Computed values

We ran r2SCAN meta-GGA on Lu2CO (R-3m, #166) and found that its unit cell volume (hexagonal axes, 12 atoms) is 168.6 Å³ and its volume per atom is 14.05 Å³.

When Mg2MnReN4 (I-42m, #121) is calculated with r2SCAN meta-GGA, the cell volume (Z = 2) is 202.7 Å³.

We ran r2SCAN meta-GGA on HfNi4Al3 (P4/mmm, #123) and found that its unit cell volume is 102.9 Å³ and its number of formula units Z is 1.

When Ni7Ru (Fm-3m, #225) is calculated with OFR2, the unit cell volume (Z = 4) is 347.2 Å³.